First-principles data

Formula & Space group & System & Theory & Remark & Result \\
\hline
LaNiZnAl & R3m & - & r²SCAN & - & R(450 nm) 48 %; R(550 nm) 50 %; R(633 nm) 58 %; R(650 nm) 58 % \\
IrSn2 & Fm-3m, no. 225 & for T = 600 K & r²SCAN & - & cubic force at classical thermal amplitudes (% of harmonic) 28; percentage of the inverse lifetime of heat-carrying phonons due to four-phonon collisions 15; Wigner coherence term as a percentage of total κL 4 \\
BaAuAl2Ge & I4mm, no. 107 & - & r²SCAN & - & average imaginary part of the interband relative permittivity (800–2500 nm) 27 \\
Ag5Au6Zn & C2/m, no. 12 & - & r²SCAN & - & intraband plasma frequency 7.78 eV; rms Fermi velocity ⟨v_F²⟩^(1/2) 12.0 ×10⁵ m/s; resistivity–mean free path product (ρλ) 10.1 ×10⁻¹⁶ Ω m²; ħω_p,min 7.25 eV; largest principal value of ωp 8.18 eV; ρλ along the most favorable axis 9.13 ×10⁻¹⁶ Ω m² \\
RhPt12Cu3 & P4/mmm, no. 123 & - & r²SCAN & - & magnitude of ms(Rh) with SOC 0.83 μB; total spin magnetic moment with spin-orbit coupling 1.87 μB per formula unit \\
PtPd5 & C2/m, no. 12 & - & r²SCAN & - & cell volume per atom 15 Å^3/atom \\
Fe2IrPt2 & I4/mmm, no. 139 & - & r²SCAN & - & shear elastic modulus 100 GPa; tensile modulus 264 GPa \\
orthorhombic MnFeP & Pnma, no. 62 & - & r²SCAN & - & N(EF) 0.19 per eV per atom \\
Sr2CdTeO6 & P21/c & - & r²SCAN & - & mean Sr Bader volume 16.4 Å3; mean Cd Bader volume 13.6 Å3; mean Te Bader volume 8.4 Å3; mean O Bader volume 13.8 Å3 \\
TaNb2W2 & Cmcm & - & r²SCAN & - & electron occupation of the 5d subshell per tantalum atom 4.0; occupied Ta 5d band center relative to the Fermi level -2.00 eV; electron occupation of the 4d subshell per niobium atom 4.3; occupied Nb 4d band center relative to the Fermi level -1.96 eV; electron occupation of the 5d subshell per tungsten atom 5.0; occupied W 5d band center relative to the Fermi level -1.97 eV \\
CuInGa4Se8 & P-42m, no. 111 & - & HSE & - & calculated min. direct gap 1.403 eV \\
Ti3Rh2Au3 & P-62m, no. 189 & - & r²SCAN & - & cell volume per atom 16 Å^3/atom \\
Ca3Ga5 & Cmcm, no. 63 & n-type conduction & r2SCAN + spin-orbit coupling & The undoped crystal's own electrons and holes change the coefficient by 10 μV/K or more up to 10²¹ per cm³ at 300 K, up to 10²¹ at 600 K and up to 10²¹ at 900 K, and the second set's often at heavier doping and lower temperature too. Those values, of which some even have their sign reversed, hang on the overlap, and on giving electrons and holes the same relaxation time. r2SCAN can close a real gap. HSE06 gives these bands no gap & absolute Seebeck coefficient S(T = 600 K) at doping level N = 1e+18 cm⁻³ 12 μV/K; absolute Seebeck coefficient S(T = 600 K) at doping level N = 1e+19 cm⁻³ 12 μV/K; absolute Seebeck coefficient S(T = 600 K) at doping level N = 1e+20 cm⁻³ 13 μV/K \\
Cu2SnSeS2 & Cmc2_1, no. 36 & - & r2SCAN + spin-orbit coupling & The undoped crystal's own electrons and holes change the coefficient by 10 μV/K or more up to 10¹⁹ per cm³ at 300 K, up to 10²⁰ at 600 K and up to 10²⁰ at 900 K, and the second set's often at heavier doping and lower temperature too. Those values, of which some even have their sign reversed, hang on the gap, and on giving electrons and holes the same relaxation time. r2SCAN usually makes a gap too narrow. HSE06 gives these bands a gap of 0.60 eV & Seebeck coefficient α at room temperature without doping -61 μV/K; Seebeck coefficient α at 600 K without doping -57 μV/K; Seebeck coefficient α at 900 K without doping -63 μV/K \\
Lu5Au2Te2 & Cmce & - & r2SCAN+rVV10 & - & R(450 nm) 32 %; R(550 nm) 44 %; R(633 nm) 47 %; R(650 nm) 48 % \\
Ra2La2NiW2O12 & R-3m, no. 166 & - & r2SCAN+U & - & magnetic polarization J 0.089 T \\
BaPtV2O8 & P-3, no. 147 & - & r²SCAN & - & cell volume per atom 14 Å^3/atom \\
La6Rh3Au & P2_1/m, no. 11 & - & r²SCAN & - & intraband plasma frequency 1.61 eV; rms Fermi velocity ⟨v_F²⟩^(1/2) 2.39 ×10⁵ m/s; resistivity–mean free path product (ρλ) 50.2 ×10⁻¹⁶ Ω m²; ħω_p,min 1.49 eV; largest principal value of ωp 1.79 eV; ρλ along the most favorable axis 44.4 ×10⁻¹⁶ Ω m² \\
CsLa3CBr6 & C2/m, no. 12 & - & r2SCAN+rVV10 & - & mean Bader charge on cesium atoms 0.87 e; mean Bader charge on lanthanum atoms 1.70 e; mean Bader charge on carbon atoms -1.42 e; mean Bader charge on bromine atoms -0.76 e \\
AgRhF6 & P-1 & (10-1) surface, ending in F over 2 F & r²SCAN & - & specific surface energy 0.2 J/m2 \\
La3Ti2N6 & I4/mmm, no. 139 & - & r²SCAN & - & N(EF) 0.24 per eV per atom \\
C11H12CoN2O4 & P-1, no. 2 & - & r2SCAN+rVV10 & - & convex hull distance ΔE_hull 166 meV per atom; atomization energy per atom 4.97 eV/atom; density ρ 1.83 g/cc \\
In2Te2S & I41md & - & r2SCAN+rVV10 & - & mean Bader charge on indium atoms 0.97 e; mean Bader charge on tellurium atoms -0.53 e; mean Bader charge on sulfur atoms -0.88 e \\
Sr2Zn2O2TeS & P3m1, no. 156 & - & r²SCAN & - & cell volume per atom 21 Å^3/atom \\